DFT (PBEsol) predicts that tetragonal ClOPSb₂(100) (space group P4/nmm, tetragonal) (3.9 Å thin film) has a mean distance to the closest neighbouring atom of 2.377 angstrom, a height difference between the highest and lowest nuclei in the film of 2.694 angstrom and a shortest interatomic distance d_min of 1.987 angstrom.
r2SCAN meta-GGA predicts that rhombohedral Ga₂Li₃(0001) (space group R-3m, rhombohedral) (13.8 Å thin film) (remark: doubtful) has a mean distance to the closest neighbouring atom of 2.608 angstrom and a shortest interatomic distance d_min of 2.556 angstrom.
r2SCAN meta-GGA gives cubic Se₄TaTl₃ (space group I-43m, cubic) (same cell size and shape as Tl₃TaS₄) a mean distance to the closest neighbouring atom of 2.684 angstrom and a mean first-shell distance ⟨R⟩ for the Se site of 2.395 angstrom.
DFT (PBEsol) gives hexagonal Rb₃Sb (space group P6₃/mmc, hexagonal) (same cell size and shape as K₃Sb) a mean distance to the closest neighbouring atom of 3.512 angstrom and a mean first-shell distance ⟨R⟩ for the Rb site of 3.819 angstrom.
DFT (PBEsol) predicts that monoclinic Ge₂O₆Ti(001) (space group C2, monoclinic) (11.6 Å thin film) has a mean distance to the closest neighbouring atom of 1.760 angstrom, a height difference between the highest and lowest nuclei in the film of 9.260 angstrom and a shortest interatomic distance d_min of 1.740 angstrom.
DFT (PBEsol) gives rhombohedral GaN₂Sc (space group R3m, rhombohedral) (same cell size and shape as ScInN₂) a mean distance to the closest neighbouring atom of 2.080 angstrom and a ⟨d_NN⟩ (Ga site, 4-fold coordination) of 2.102 angstrom.
DFT (PBEsol) predicts that orthorhombic SiSr (space group Cmcm, orthorhombic) (same cell size and shape as CaSi) has a mean distance to the closest neighbouring atom of 2.725 angstrom and a ⟨d_NN⟩ (Sr site, 15-fold coordination) of 3.437 angstrom.
r2SCAN meta-GGA gives wurtzite SiGe (space group P63mc) (-2.4% biaxial strain in the (0001) plane, other dimensions held) a mean distance to the closest neighbouring atom of 2.353 angstrom, a minimum first-shell distance around Ge of 2.353 angstrom and a longest center-to-vertex distance in the Ge coordination polyhedron of 2.391 angstrom.
DFT (PBE) predicts that orthorhombic CN₅Ta₆(010) (space group Amm2, orthorhombic) (4.6 Å thin film) has a mean distance to the closest neighbouring atom of 2.018 angstrom, a height difference between the highest and lowest nuclei in the film of 3.523 angstrom and a shortest interatomic distance d_min of 2.003 angstrom.
DFT (PBEsol) predicts that rock-salt HfN (space group Fm-3m) (+2.4% biaxial strain in the (110) plane, other dimensions held) has a mean distance to the closest neighbouring atom of 2.278 angstrom, a minimum first-shell distance around Hf of 2.278 angstrom and a longest center-to-vertex distance in the Hf coordination polyhedron of 2.305 angstrom.
DFT (PBEsol) predicts that half-Heusler AlLiSi (+2% biaxial (110) strain at constant perpendicular cell length) has a mean distance to the closest neighbouring atom of 2.583 angstrom, a minimum first-shell distance around Li of 2.588 angstrom and a longest center-to-vertex distance in the Li coordination polyhedron of 2.602 angstrom.
DFT (PBEsol) predicts that the (110) surface of Fe2CoMn (space group P4/mmm) (3.9 Å film) has a mean distance to the closest neighbouring atom of 2.352 angstrom, a height difference between the highest and lowest nuclei in the film of 2.045 angstrom and a shortest interatomic distance d_min of 2.320 angstrom.
DFT (PBEsol) gives tetragonal AgLi (space group I4₁/amd, tetragonal) (remark: doubtful) a mean distance to the closest neighbouring atom of 2.767 angstrom.
DFT (PBEsol) predicts that 2H-CSi (+1.6% biaxial (0001) strain at constant perpendicular cell length) has a mean distance to the closest neighbouring atom of 1.906 angstrom, a minimum first-shell distance around C of 1.906 angstrom and a longest center-to-vertex distance in the C coordination polyhedron of 1.908 angstrom.
DFT (PBEsol) gives omega-phase Ti ([11-20]–[0001] shear strain: +1.5%) a mean distance to the closest neighbouring atom of 2.671 angstrom, a minimum first-shell distance around Ti of 2.607 angstrom and a longest center-to-vertex distance in the Ti coordination polyhedron of 2.975 angstrom.
rev-vdW-DF2 gives a 2D form of monoclinic Cl₃Cr (2L) a mean distance to the closest neighbouring atom of 2.342 angstrom, a thickness between the outermost atoms of 8.447 angstrom and a mean interlayer distance of 5.776 angstrom.
DFT (PBE) predicts that monoclinic MoN₃W₂(010) (space group Cm, monoclinic) (7.2 Å thin film) has a mean distance to the closest neighbouring atom of 2.117 angstrom, a height difference between the highest and lowest nuclei in the film of 5.620 angstrom and a shortest interatomic distance d_min of 2.064 angstrom.
DFT (PBEsol) gives tetragonal IrScSi₃(100) (space group I4mm, tetragonal) (4.1 Å thin film) a mean distance to the closest neighbouring atom of 2.448 angstrom, a height difference between the highest and lowest nuclei in the film of 2.333 angstrom and a shortest interatomic distance d_min of 2.353 angstrom.
DFT (PBEsol) predicts that tetragonal AlHf₂ (space group I4/mcm, tetragonal) (same cell size and shape as Hf₂Ni) has a mean distance to the closest neighbouring atom of 2.665 angstrom and a ⟨d_NN⟩ (Al site, 10-fold coordination) of 2.702 angstrom.
DFT (PBEsol) gives the (100) surface of In3AsSb2 (space group I-4m2) (6.8 Å film) a mean distance to the closest neighbouring atom of 2.737 angstrom, a height difference between the highest and lowest nuclei in the film of 5.184 angstrom and a shortest interatomic distance d_min of 2.638 angstrom.
PBE+D3(BJ) gives monoclinic MoS₄Sn (space group Cm, monoclinic) (+1.6% strain along the [010] axis, no transverse cell relaxation) a mean distance to the closest neighbouring atom of 2.442 angstrom, a minimum first-shell distance around Mo of 2.367 angstrom and a longest center-to-vertex distance in the Mo coordination polyhedron of 2.461 angstrom.
DFT (PBEsol) gives hexagonal Be (space group P6₃/mmc, hexagonal) (+1.5% biaxial (10-10) strain at constant perpendicular cell length) a mean distance to the closest neighbouring atom of 2.233 angstrom, a minimum first-shell distance around Be of 2.233 angstrom and a longest center-to-vertex distance in the Be coordination polyhedron of 2.287 angstrom.
r2SCAN meta-GGA gives rhombohedral C₂NbSi(11-20) (space group R3m, rhombohedral) (4.8 Å thin film) a mean distance to the closest neighbouring atom of 1.887 angstrom, a height difference between the highest and lowest nuclei in the film of 3.334 angstrom and a shortest interatomic distance d_min of 1.816 angstrom.
DFT (PBEsol) predicts that orthorhombic NiPdSi₂(010) (space group Pmc2₁, orthorhombic) (5.8 Å thin film) has a mean distance to the closest neighbouring atom of 2.327 angstrom, a height difference between the highest and lowest nuclei in the film of 4.712 angstrom and a shortest interatomic distance d_min of 2.295 angstrom.